First-principles data

| Formula | Functional | Largest principal effective mass of holes [m_e] | Splitting between the top two valence bands at the VBM [eV] | Minimum VB1–VB2 splitting over states near the VBM [eV] | Magnitude of the exchange splitting of the valence band edge [eV] |
|---|---|---|---|---|---|
| scheelite-type zirconium germanate | r2SCAN | 24.65 | 0.00 | 0.00 | 0.00 |
| chalcopyrite zinc silicon arsenide | r2SCAN | 0.40 | 0.14 | 0.06 | 0.00 |